Simulation summary

* rhenium silicide (Re<sub>3</sub>Si) in Pm-3n, #223: PBEsol cell volume (8 atoms) 112.5 Å³
* tin silicide (Sn<sub>2</sub>Si) in Imm2, #44: GFN1-xTB (tight binding) cell volume 353.5 Å³, number of atoms in the cell 12